At the r2SCAN+U level, AsNiO$_6$Rh (P-31c, no. 163) (at a temperature of 300 K) shows a lattice thermal conductivity of 14 W/(m K), an isotopically pure lattice thermal conductivity of 15 W/(m K), a lattice thermal conductivity in 100 nm grains of 8.6 W/(m K), a lattice thermal diffusivity of 4.9 mm²/s, an isochoric heat capacity of 2.96 MJ/(m³ K) and a heat capacity weighted anharmonic linewidth percent of frequency of 1.3.
According to r2SCAN meta-GGA, Li2Sn(OH)6 (P21/c) (at 300 K) has a lattice thermal conductivity of 4.7 W/(m K), an isotopically pure lattice thermal conductivity of 4.7 W/(m K), a lattice thermal conductivity in 100 nm grains of 3.5 W/(m K) and an isochoric heat capacity of 2.69 MJ/(m³ K).
According to r2SCAN+rVV10, ordered Rb$_{1.5}$K$_{0.5}$S (P-4m2, no. 115) (at a temperature of 300 K) has a lattice thermal conductivity (a) of 2.1 W/(m K), a lattice thermal conductivity (b) of 2.1 W/(m K) and a lattice thermal conductivity (c) of 1.9 W/(m K).
According to r2SCAN meta-GGA, TbAsO4 (I41/amd) (at 300 K) has a lattice thermal conductivity (a) of 10 W/(m K), a lattice thermal conductivity (b) of 10 W/(m K) and a lattice thermal conductivity (c) of 13 W/(m K).
Experiment gives MgO3Sn (phase not stated) a thermal conductivity of 0.0808 W/(cm K) (321.7 K, bulk density 5.18 g/cm3, water absorption 0.26%) and a thermal conductivity of 0.0761 W/(cm K) (317.3 K, bulk density 5.18 g/cm3, water absorption 0.26%). According to r2SCAN meta-GGA, ilmenite-type MgO$_3$Sn (R-3, no. 148) (at a temperature of 300 K) has a lattice thermal conductivity (a) of 14 W/(m K), a lattice thermal conductivity (b) of 14 W/(m K) and a lattice thermal conductivity (c) of 13 W/(m K).
According to r2SCAN meta-GGA, O$_7$Sn$_2$Tb$_2$ (Fd-3m, no. 227) (at a temperature of 600 K) has a lattice thermal conductivity of 2.1 W/(m K), an isotopically pure lattice thermal conductivity of 2.1 W/(m K), a lattice thermal conductivity in 100 nm grains of 1.7 W/(m K), a lattice thermal diffusivity of 0.70 mm²/s, an isochoric heat capacity of 3.00 MJ/(m³ K) and a heat capacity weighted anharmonic linewidth percent of frequency of 7.6.
According to r2SCAN+U, AlCrO$_6$Sb (P4$_2$nm, no. 102) (at a temperature of 300 K) has a lattice thermal conductivity (a) of 18 W/(m K), a lattice thermal conductivity (b) of 18 W/(m K) and a lattice thermal conductivity (c) of 18 W/(m K).
According to r2SCAN+rVV10, AsCaLaSe (R3m, no. 160) (at a temperature of 600 K) has a lattice thermal conductivity of 3.2 W/(m K), an isotopically pure lattice thermal conductivity of 3.2 W/(m K), a lattice thermal conductivity in 100 nm grains of 2.5 W/(m K), a lattice thermal diffusivity of 2.2 mm²/s, an isochoric heat capacity of 1.46 MJ/(m³ K) and a heat capacity weighted anharmonic linewidth percent of frequency of 1.9.
At the r2SCAN meta-GGA level, O$_9$P$_2$SnSr$_2$ (C2/c, no. 15) (at a temperature of 600 K) shows a lattice thermal conductivity of 1.2 W/(m K), an isotopically pure lattice thermal conductivity of 1.2 W/(m K), a lattice thermal conductivity in 100 nm grains of 1.2 W/(m K), a lattice thermal diffusivity of 0.42 mm²/s, an isochoric heat capacity of 2.88 MJ/(m³ K) and a heat capacity weighted anharmonic linewidth percent of frequency of 6.5.
When PtP2 (Pa-3) is measured, the thermal conductivity is 0.26 W/(cm K) (polycrystal, 300 K, hot-pressed) and the thermal conductivity is 0.26 W/(cm K) (polycrystal, 300 K, hot-pressed sample). According to r2SCAN meta-GGA, PtP2 (Pnnm) (at 300 K) has a lattice thermal conductivity (a) of 66 W/(m K), a lattice thermal conductivity (b) of 72 W/(m K) and a lattice thermal conductivity (c) of 94 W/(m K).
At the r2SCAN meta-GGA level, CuO$_6$SrTe$_2$ (C2/c, no. 15) (at a temperature of 300 K) shows a lattice thermal conductivity of 2.4 W/(m K), an isotopically pure lattice thermal conductivity of 2.4 W/(m K), a lattice thermal conductivity in 100 nm grains of 1.9 W/(m K), a lattice thermal diffusivity of 1.2 mm²/s, an isochoric heat capacity of 2.00 MJ/(m³ K) and a heat capacity weighted anharmonic linewidth percent of frequency of 2.7.
According to r2SCAN meta-GGA, huntite-type B$_4$Ga$_3$O$_{12}$Y (R32, no. 155) (at a temperature of 300 K) has a lattice thermal conductivity (a) of 4.4 W/(m K), a lattice thermal conductivity (b) of 4.4 W/(m K) and a lattice thermal conductivity (c) of 6.5 W/(m K).